DFT results

AuYGeS$_3$ (Pnma, No. 62), at 300 K / DFT-r2SCAN / lattice component of thermal conductivity (κ$_l$) 0.65 W/m-K / isotope-pure lattice thermal conductivity (LTC) 0.66 W/m-K / κ$_{ph}$ with boundary scattering for 100 nm grains 0.61 W/m-K / phonon thermal diffusivity 0.38 mm²/s / isochoric volumetric heat capacity 1.71 MJ/(m³ K) / heat-capacity-weighted anharmonic linewidth-to-frequency ratio in percent 7.1
Y$_4$GeTe$_4$ (C2/m, No. 12), at 300 K / r2SCAN+rVV10 / lattice component of thermal conductivity (κ$_l$) 4.6 W/m-K / isotope-pure lattice thermal conductivity (LTC) 4.7 W/m-K / κ$_{ph}$ with boundary scattering for 100 nm grains 2.8 W/m-K / phonon thermal diffusivity 3.6 mm²/s / isochoric volumetric heat capacity 1.29 MJ/(m³ K) / heat-capacity-weighted anharmonic linewidth-to-frequency ratio in percent 0.73
SrMnB$_2$O$_6$ (R-3, No. 148), at 600 K / r2SCAN+U / lattice component of thermal conductivity (κ$_l$) 4.6 W/m-K / isotope-pure lattice thermal conductivity (LTC) 4.6 W/m-K / κ$_{ph}$ with boundary scattering for 100 nm grains 3.6 W/m-K / phonon thermal diffusivity 1.4 mm²/s / isochoric volumetric heat capacity 3.23 MJ/(m³ K) / heat-capacity-weighted anharmonic linewidth-to-frequency ratio in percent 2.6
AuAlTe (C2/m), at 300 K / r2SCAN+rVV10 (remark: metallic, and in good metals electrons carry most of the heat; the lattice part leaves out scattering by electrons, so may be too high) / lattice component of thermal conductivity (κ$_l$) 4.5 W/m-K / isotope-pure lattice thermal conductivity (LTC) 4.6 W/m-K / κ$_{ph}$ with boundary scattering for 100 nm grains 3.0 W/m-K / phonon thermal diffusivity 2.8 mm²/s / isochoric volumetric heat capacity 1.60 MJ/(m³ K) / heat-capacity-weighted anharmonic linewidth-to-frequency ratio in percent 1.3
cobalt sulfoantimonide (P2$_1$3, No. 198), at 600 K / DFT-r2SCAN / lattice component of thermal conductivity (κ$_l$) 6.8 W/m-K / isotope-pure lattice thermal conductivity (LTC) 6.8 W/m-K / κ$_{ph}$ with boundary scattering for 100 nm grains 4.6 W/m-K / phonon thermal diffusivity 2.8 mm²/s / isochoric volumetric heat capacity 2.44 MJ/(m³ K) / heat-capacity-weighted anharmonic linewidth-to-frequency ratio in percent 0.91
CaSn2Te3 (Immm), at 300 K / r2SCAN+rVV10 / lattice component of thermal conductivity (κ$_l$) 1.6 W/m-K / isotope-pure lattice thermal conductivity (LTC) 1.6 W/m-K / κ$_{ph}$ with boundary scattering for 100 nm grains 1.4 W/m-K / phonon thermal diffusivity 1.2 mm²/s / isochoric volumetric heat capacity 1.27 MJ/(m³ K) / heat-capacity-weighted anharmonic linewidth-to-frequency ratio in percent 4.4
double perovskite tricalcium tellurate, at 300 K / DFT-r2SCAN / lattice thermal conductivity κ$_L$ in the a direction 3.2 W/m-K / b-direction phonon thermal conductivity k$_{ph}$ 3.4 W/m-K / κ$_L$,c 3.2 W/m-K
niobium(IV) oxide (C2/m, No. 12), at 600 K / DFT-r2SCAN / lattice thermal conductivity κ$_L$ in the a direction 4.8 W/m-K / b-direction phonon thermal conductivity k$_{ph}$ 6.4 W/m-K / κ$_L$,c 4.4 W/m-K